First-principles data

[r²SCAN] RhIr2Ga8 [C2/m]: average Bader charge of Rh = -0.77 e, average Bader charge of Ir = -1.26 e, average Bader charge of Ga = 0.41 e
[r²SCAN] Mg8Pd2Au [Immm]: average Bader charge of Mg = 1.45 e, average Bader charge of Pd = -3.86 e, average Bader charge of Au = -3.88 e
[r²SCAN] Sr3Pt7B2 [R-3m]: average Bader charge of Sr = 1.39 e, average Bader charge of Pt = -0.69 e, average Bader charge of B = 0.32 e
[r²SCAN] MgHfNb2N4 [P2/m]: average Bader charge of Mg = 1.73 e, average Bader charge of Hf = 2.23 e, average Bader charge of Nb = 1.86 e, average Bader charge of N = -1.92 e